crystal & space group & theory & ε″ (interband, 0.5 eV) & ε″ (interband, 0.75 eV) & ε″ (interband, 1 eV) & ε″ (interband, 1.25 eV) & ε″ (interband, 1.5 eV) & ε″ (interband, 2 eV) \\
\hline
BaGa3Sn & I4mm & r2SCAN meta-GGA & 45 & 42 & 25 & 27 & 22 & 28 \\